Computed values

[BLYP] defect chalcopyrite CdGa2S4 [I-4]: enthalpy of formation = -0.72 eV atom⁻¹